Simulation summary

Compound, Symmetry, Functional, Result
triclinic C2H7ClN4O4Te, P-1, rVV10, unit cell volume 438.3 Å³; number of atoms in the cell 38; volume per atom 11.53 Å³
tetragonal Li1 S2 Sb1, P4/mmm, PBE+D3(BJ), unit cell volume (4 atoms) 77.11 Å³